Simulation summary

formula	symmetry	case	functional	result
NiPdPtSi2	Pmc21, No. 26	-	r²SCAN	longest Si bond length in the first coordination shell 2.904 Å
orthorhombic silicon(IV) selenide	Ibam, No. 72	-	r2SCAN+D3(BJ)	longest Si bond length in the first coordination shell 2.281 Å
PtSi4Ti3	Pm, No. 6	under uniaxial strain of -0.75% in the [001] direction	r²SCAN	longest Si bond length in the first coordination shell 2.813 Å; mean strain normal to the load axis 0.237 %